DFT results

HSE12s run on Sc2PtAg (P4/mmm) finished: unit-cell volume (Z = 1) = 76.33 Å³, volume per atom = 19.08 Å³